DFT results

[DFT (r2SCAN)] CsSrBi (Pnma): volume = 46.5 Å³/atom
[DFT (r2SCAN)] NaBa2PuO6 (Fm-3m): volume = 15.5 Å³/atom
[DFT (r2SCAN)] HfCoGe (P-62m): volume = 15.2 Å³/atom
[DFT (r2SCAN)] LiIrSe2 (Pnma): volume = 17.5 Å³/atom